First-principles data

Q: What does DFT-PBEsol give for HoRhIn [P-62m]?
A: The unit cell volume (9 atoms) is 182.2 Å³.

Task: estimate the LAK result for hexagonal AuCuIn2O4 [P-6m2].
Answer: cell volume 118.8 Å³, number of formula units Z 1 and volume per atom 14.84 Å³

Task: estimate the DFT-r2SCAN result for orthorhombic HfCo6Ga5 [Cmmm].
Answer: volume of the unit cell 294.6 Å³, number of formula units Z 2 and volume per atom 12.27 Å³

Task: estimate the PW91 result for cubic NbRu2Mn [Fm-3m].
Answer: unit cell volume (Z = 4) 237.5 Å³ and volume per atom 14.84 Å³

Q: What does DFT-r2SCAN give for Fe2(SO4)3 [R-3]?
A: The conventional cell volume (hexagonal axes, Z = 6) is 1320 Å³ and the volume per atom is 12.94 Å³.

Q: What does DFT-PBE give for cubic perovskite strontium hafnate?
A: The cell volume (5 atoms) is 71.79 Å³ and the volume per atom is 14.36 Å³.

Q: What does r²SCAN+rVV10 give for orthorhombic YNiAl2 [Cmcm]?
A: The cell volume is 281.6 Å³, the number of atoms in the cell is 16 and the volume per atom is 17.60 Å³.

Task: estimate the DFT-PBE result for tetragonal SiGe [I-4m2].
Answer: unit-cell volume 69.01 Å³ and number of atoms in the cell 4

Task: estimate the DFT-r2SCAN result for tetragonal Pt2Si3 [P-4m2].
Answer: unit cell volume 87.90 Å³ and number of formula units Z 1

Q: What does DFT-r2SCAN give for orthorhombic Cd3HgS2SeTe [Amm2]?
A: The unit-cell volume is 460.6 Å³ and the number of atoms in the cell is 16.

Q: What does PET-OMAD-S (machine-learned potential) give for monoclinic LuScIn2N4 [P2/m]?
A: The unit cell volume is 98.07 Å³ and the number of atoms in the cell is 8.

Task: estimate the DFT-PBEsol result for monoclinic Rb2LiIrI2Br4 [C2/m].
Answer: cell volume V (20 atoms) 643.1 Å³